Within r2SCAN+rVV10, Au(110) with a SrF2(110) overlayer (remark: this method missed its lab check) is found to have an out-of-plane high-frequency dielectric constant of the film of 2.18.

ML HfS2 with a tetragonal ZrO2(101) overlayer was studied in r2SCAN+rVV10 (remark: this method missed its lab check), where its out-of-plane high-frequency dielectric constant of the film equals 5.11.